Calculations on Gd2ZnS4 (space group Pc) with DFT-PBE yield a magnetic moment of 0.00 μB per formula unit.

With DFT-PBE, we obtain for Cr2TiO4F2 (space group P42/mnm, no. 136) a magnetic moment of 0.00 μB per formula unit.

With DFT (r2SCAN), we obtain for PaUTi (space group P63/mmc, no. 194) a magnetic moment of 0.00 μB per formula unit.

With DFT (r2SCAN), we obtain for Sc2ZrTe2 (space group I4/mmm, no. 139) (remark: the magnetic order is undecided) a magnetic moment of 0.8 μB per formula unit.

Calculations on YNiO(BO3) (space group Pnma, no. 62) with r²SCAN+U yield a magnetic moment of 0.00 μB per formula unit.

Calculations on Mg2ScMoO6 (space group C2/m, no. 12) with DFT-PBEsol (remark: doubtful; another spin order may be lower) yield a magnetic moment of 1.00 μB per formula unit.

With DFT-PBEsol, we obtain for Li7Rh (space group Fm-3m) a magnetic moment of 0.00 μB per formula unit.

With DFT (r2SCAN), we obtain for Ca2IrO4 (space group I41/acd) a magnetic moment of 1.00 μB per formula unit.

With DFT (r2SCAN), we obtain for Ba6Si (space group P-3m1, no. 164) a magnetic moment of 0.00 μB per formula unit.

Calculations on BaCu2 (space group P6/mmm, no. 191) with DFT-PBE yield a magnetic moment of 0.00 μB per formula unit.

With DFT (r2SCAN), we obtain for CoOsO2Cl4 (space group C2/m, no. 12) (remark: the magnetic order is undecided) a magnetic moment of 3.00 μB per formula unit.

With DFT-PBEsol, we obtain for LuScMn2Ru2Ge4 (space group C222, no. 21) (remark: another spin order may be lower) a magnetic moment of 5.47 μB per formula unit.